- ZrTaSi [I4/mmm]: PBEsol elastic constant C33 345.1 GPa, elastic constant C44 86.52 GPa, Poisson's ratio (Hill average) 0.324
- Be [P63/mmc]: revPBE+D3 elastic constant C33 462 GPa, elastic constant C44 198 GPa, elastic constant C66 169 GPa [experiment: C33 = 340.8 GPa (hexagonal), C44 = 163 GPa (single crystal), C66 = 135.3 GPa (hexagonal)]
- NaSi3BO8 [P-1]: HSEsol elastic constant C33 115 GPa, elastic constant C44 59.4 GPa, elastic constant C66 38.3 GPa
- Co2Al3 [P-3m1]: HSE06 elastic constant C33 311.0 GPa, elastic constant C44 77.87 GPa, Poisson's ratio (Hill average) 0.272, longitudinal speed of sound in a polycrystal 7.304 km/s, transverse speed of sound in a polycrystal 4.088 km/s, elastic Debye temperature 573.8 K
- Ag2GaBO4 [I-4]: PBEsol elastic constant C33 165.9 GPa, elastic constant C44 18.45 GPa, Poisson's ratio (Hill average) 0.424, longitudinal speed of sound in a polycrystal 5.253 km/s, transverse speed of sound in a polycrystal 1.905 km/s, elastic Debye temperature 288.5 K
- ZrWO4 [I41/amd]: PBEsol elastic constant C33 520.0 GPa, elastic constant C44 100.5 GPa, Poisson's ratio (Hill average) 0.348, longitudinal speed of sound in a polycrystal 6.752 km/s, transverse speed of sound in a polycrystal 3.261 km/s, elastic Debye temperature 502.1 K
- scheelite-type LiGdF4: vdW-DF2 elastic constant C33 142 GPa, elastic constant C44 35.9 GPa, elastic constant C66 27.2 GPa
- MoCo6Ga [P4/mmm]: PBEsol elastic constant C33 392.2 GPa, elastic constant C44 197.1 GPa, highest zone-centre vibration of the computed cell 283.3 cm⁻¹, Poisson's ratio (Hill average) 0.276, longitudinal speed of sound in a polycrystal 6.739 km/s, transverse speed of sound in a polycrystal 3.749 km/s
- NbTi2SiC4 [P3m1]: PBEsol elastic constant C33 285.8 GPa, elastic constant C44 24.80 GPa, Poisson's ratio (Hill average) 0.381, longitudinal speed of sound in a polycrystal 7.569 km/s, transverse speed of sound in a polycrystal 3.321 km/s, elastic Debye temperature 481.0 K
- Y3Zn2Ga [P-3m1]: PBEsol elastic constant C33 141.1 GPa, elastic constant C44 34.05 GPa, Poisson's ratio (Hill average) 0.263, longitudinal speed of sound in a polycrystal 4.540 km/s, transverse speed of sound in a polycrystal 2.574 km/s, elastic Debye temperature 304.6 K
- ZrSn2S6 [P-31m]: vdW-DF2 elastic constant C33 26.21 GPa, elastic constant C44 5.42 GPa, Poisson's ratio (Hill average) 0.288
- MgAl2Se4 [P-42m]: PBEsol elastic constant C33 52.64 GPa, elastic constant C44 22.16 GPa, Poisson's ratio (Hill average) 0.298